With HSE06, we obtain for NdPrS₄Tl₂ [P2/m, no. 10] (remark: 4f levels left out) a calculated minimum direct band gap of 2.24 eV, a calculated energy gap including spin-orbit interaction of 2.12 eV and a calculated minimum vertical band gap in the presence of SOC of 2.23 eV. With HSE06, we obtain for Cs₂HgS₄Ti [Fddd, no. 70] a calculated minimum direct band gap of 3.61 eV, a calculated energy gap including spin-orbit interaction of 3.46 eV and a calculated minimum vertical band gap in the presence of SOC of 3.61 eV. Calculations on F₃OW [C2/m, no. 12] with HSE06 yield a calculated minimum direct band gap of 0.72 eV. Calculations on GdKPo₂ [R3̄m, no. 166] with HSE06 yield a calculated minimum direct band gap of 1.64 eV and a calculated energy gap including spin-orbit interaction of 0.95 eV.